AsS2 (space group P21, no. 4), (11-1) face, S termination above AsS, from the bulk band edges | r2SCAN+rVV10 | surface EA 4.24 eV
HgGa4As4S (space group Cm) | HSE06+D3 | enthalpy of formation -0.40 eV per atom